DFT results

AlAg in #164, 2/2 SL by DFT-PBEsol -> elastic Debye temperature 260.1 K
RbCu$_{3}$SSe in #156 by DFT-HSE06 -> elastic Debye temperature 155.0 K